Simulation summary

Hf3K2Se6 in C2/m, no. 12
functional: r2SCAN+rVV10
plasma energy (minimum over polarisation directions): 0.72 eV
integrated solar absorptance A_sol of an optically flat surface: 66 %
plasmonic figure of merit −ε′/ε″ at 633 nm: 0.00
reflectance R at λ = 633 nm: 16 %
VLT of a 10 nm film: 71 %

Li2Sb in P-62m
functional: r²SCAN
plasma energy (minimum over polarisation directions): 0.75 eV
integrated solar absorptance A_sol of an optically flat surface: 55 %
plasmonic figure of merit −ε′/ε″ at 555 nm: 0.00
reflectance R at λ = 555 nm: 48 %
difference in reflectivity between polarization directions at a wavelength of 555 nm: 63 points

Nb2KO5 in Cmmm, no. 65
functional: r²SCAN
plasma energy (minimum over polarisation directions): 3.25 eV
integrated solar absorptance A_sol of an optically flat surface: 58 %

AlPd3 in Cmcm, no. 63, wavelength: 532, thickness: 10
functional: GGA-PBEsol
plasma energy (minimum over polarisation directions): 4.42 eV
reflectance R at λ = 532 nm: 57 %
plasmonic figure of merit −ε′/ε″ at 532 nm: 0.34
CIE 1976 lightness (L*): 80
red–green coordinate a*: 0.00
CIE b*: 4

ZrHSe in R-3m, no. 166, wavelength: 1064, thickness: 10
functional: r²SCAN
plasma energy (minimum over polarisation directions): 0.56 eV
middle principal plasma frequency normalised by the highest: 1
reflectance R at λ = 1064 nm: 41 %
plasmonic figure of merit −ε′/ε″ at 1064 nm: 0.00
CIE 1976 lightness (L*): 66
red–green coordinate a*: 0.00

Ga4In33Zn2Rh5 in P4, no. 75, wavelength: 633, thickness: 10
functional: r²SCAN
plasma energy (minimum over polarisation directions): 2.15 eV
middle principal plasma frequency normalised by the highest: 1
reflectance R at λ = 633 nm: 73 %
plasmonic figure of merit −ε′/ε″ at 633 nm: 0.70
CIE 1976 lightness (L*): 88
red–green coordinate a*: 1

Rh2RbP2 in I4/mmm, no. 139, wavelength: 633, thickness: 10
functional: r2SCAN+rVV10
plasma energy (minimum over polarisation directions): 1.10 eV
reflectance R at λ = 633 nm: 31 %
plasmonic figure of merit −ε′/ε″ at 633 nm: 0.00
CIE 1976 lightness (L*): 65
red–green coordinate a*: 0.00
CIE b*: -10

Bi2BaKO6 in Fm-3m, no. 225
functional: r²SCAN
plasma energy (minimum over polarisation directions): 3.98 eV
integrated solar absorptance A_sol of an optically flat surface: 55 %
plasmonic figure of merit −ε′/ε″ at 633 nm: 0.00
reflectance R at λ = 633 nm: 5 %
light transmittance τ_v of a layer of thickness 10 nm under daylight illumination: 84 %
difference in reflectivity between polarization directions at a wavelength of 633 nm: 0 points

BiSrLiTe in I4/mmm, no. 139
functional: r2SCAN+rVV10
plasma energy (minimum over polarisation directions): 0.11 eV
integrated solar absorptance A_sol of an optically flat surface: 46 %
plasmonic figure of merit −ε′/ε″ at 633 nm: 0.00
reflectance R at λ = 633 nm: 59 %

YLi2S2 in P-3m1, no. 164
functional: r2SCAN+rVV10
plasma energy (minimum over polarisation directions): 0.76 eV
integrated solar absorptance A_sol of an optically flat surface: 57 %
plasmonic figure of merit −ε′/ε″ at 633 nm: 0.00
reflectance R at λ = 633 nm: 39 %

YLu2S4 in Cmmm, no. 65, wavelength: 633, thickness: 10
functional: GGA-PBEsol
plasma energy (minimum over polarisation directions): 3.67 eV
width of the transparency window above the lowest plasmon: 0.99 eV
reflectance R at λ = 633 nm: 12 %
plasmonic figure of merit −ε′/ε″ at 633 nm: 0.00
CIE 1976 lightness (L*): 49
red–green coordinate a*: -3

MnP-type palladium monogermanide, wavelength: 633, thickness: 10
functional: GGA-PBEsol
plasma energy (minimum over polarisation directions): 4.46 eV
reflectance R at λ = 633 nm: 55 %
plasmonic figure of merit −ε′/ε″ at 633 nm: 0.00
CIE 1976 lightness (L*): 80
red–green coordinate a*: -1
CIE b*: 1